DFT results

At the r2SCAN level, Y4In3GaSe2 [Pm] (+1.6% uniaxial strain along [010]) shows a longest distance from In to its first shell of neighbours of 2.731 Å and a mean transverse strain of -0.531 %.